[PBEsol] Hf3CO2 [Immm], -1% isotropic strain within the (001) plane: lowest zone-center optical phonon frequency (negative if imaginary) = 77.73 cm⁻¹
[r²SCAN] Cs2AmNb2O7 [Cmcm]: cell volume per atom = 16 A^3/atom